First-principles data

Calculations on Mo2 Nb1 (Fd-3m, #227) with hybrid DFT (HSE06) yield a volume of the unit cell of 404.7 Å³ and a number of formula units Z of 8.
Calculations on Cd1 Hg1 Se2 (P3m1, #156) with DFT (PBEsol) yield a unit-cell volume (4 atoms) of 114.4 Å³.
With MS0, we obtain for Au2ZnGa2 (P-3m1) a volume of the unit cell of 86.37 Å³ and a number of formula units Z of 1.
With DFT (PBE), we obtain for N2 O1 Ti2 (I4/mmm, #139) a volume of the conventional unit cell of 142.9 Å³, a number of atoms in the cell of 10 and a volume per atom of 14.29 Å³.
Calculations on Ge3 Hf2 Ni2 Si1 (Pm, #6) with hybrid DFT (HSE06) yield a cell volume V of 122.6 Å³ and a number of formula units Z of 1.
With hybrid DFT (HSE06), we obtain for Co1 Ge2 Ni2 Pd1 (P-6m2, #187) a cell volume (6 atoms) of 74.08 Å³ and a volume per atom of 12.35 Å³.
With DFT (r2SCAN), we obtain for Cd1 F6 Zr1 (Cmme, #67) a volume of the unit cell of 402.8 Å³ and a number of formula units Z of 4.
Calculations on Cl1 O1 Tl3 (P6_3/mmc, #194) with r2SCAN+rVV10 yield a cell volume (10 atoms) of 254.4 Å³.
With PET-OMat-S (machine-learned potential), we obtain for Pb1 S1 (P6_3/mmc, #194) a unit cell volume (Z = 2) of 132.0 Å³.
With RPBE, we obtain for rock-salt RbCl a unit cell volume of 330.7 Å³, a number of formula units Z of 4 and a volume per atom of 41.33 Å³.
With DFT (PBEsol), we obtain for Cl2 F4 Rb2 Ti1 (C2/m, #12) a unit cell volume of 379.6 Å³ and a number of atoms in the cell of 18.
Calculations on Ag1 Hf1 Pd3 Zr1 (Imm2, #44) with hybrid DFT (HSE06) yield a unit-cell volume (Z = 4) of 417.9 Å³.